Ru4AgGa5 (P4/mmm, tetragonal) / PET-MAD-S 1.6 (machine-learned potential) / unit-cell volume 140.5 Å³ / number of formula units Z 1 / volume per atom 14.05 Å³
Ti3Sb (Cmcm) / DFT (PBEsol) / volume of the unit cell (Z = 4) 273.6 Å³ / volume per atom 17.10 Å³
CuScS2 (P3m1, trigonal) / HSE06 hybrid DFT / conventional cell volume (4 atoms) 73.68 Å³ / volume per atom 18.42 Å³
In3Al2GaN3As3 (Cm, monoclinic) / PET-MAD-S 1.6 (machine-learned potential) / cell volume 452.5 Å³ / number of atoms in the cell 24